First-principles data

Within r²SCAN, Ba2YZrO6 (space group C2/m) is found to have a distance to the convex hull of 84 meV per atom, an energy of cohesion of 6.37 eV atom⁻¹, a density of states at the Fermi level of 0.61 per eV per atom, a bare electronic specific heat coefficient γ of 14.3 mJ/(mol K²) and a D_calc of 5.75 g/cm³. Within r²SCAN+rVV10, melt-quenched amorphous Ge₃₂As₇Se₆₁ (at.%) (remark: a learned potential made the glass) is found to have a vibrational entropy at 300 K of 4.77 k_B per atom and a zero-point vibrational energy of 28.3 meV per atom. Within PBEsol+DMFT, W₃CrB₄ (space group Imm2) (-0.75% uniaxial strain along [100]) is found to have a linear specific heat coefficient γ of 10.720 mJ/(mol K²). Within r²SCAN, CaZnSn (space group P6₃mc) is found to have a Cv (T = 50 K) of 27.6 J/(mol K), a Cv (T = 100 K) of 54.0 J/(mol K), a Cv (T = 200 K) of 68.4 J/(mol K), a Cv (T = 298 K) of 72.0 J/(mol K), a Cv (T = 600 K) of 74.1 J/(mol K) and a Cv (T = 1000 K) of 74.7 J/(mol K). Ta2Pd (space group P4/nmm) was studied in PBEsol+DMFT, where its linear specific heat coefficient γ equals 6.165 mJ/(mol K²). Within r²SCAN, Pd₅Ag₂Au₅ (space group C2/m) is found to have a distance to the convex hull of 10 meV per atom, an energy of cohesion of 3.72 eV atom⁻¹, a density of states at the Fermi level of 0.39 per eV per atom, a bare electronic specific heat coefficient γ of 11.2 mJ/(mol K²), a D_calc of 14.68 g/cm³ and an E_form (SOC) of -0.112 eV atom⁻¹. Within r²SCAN, Au₃Zn (space group I4₁/acd) is found to have a distance to the convex hull of 0.0 meV per atom, an energy of cohesion of 3.08 eV atom⁻¹, a density of states at the Fermi level of 0.20 per eV per atom, a bare electronic specific heat coefficient γ of 1.92 mJ/(mol K²), a D_calc of 16.38 g/cm³ and an E_form (SOC) of -0.157 eV atom⁻¹. BeSiAsP (space group Cc) was studied in r²SCAN, harmonic, at constant volume, where its harmonic heat capacity C_V at 298 K (r2SCAN) equals 78.0 J/(mol K).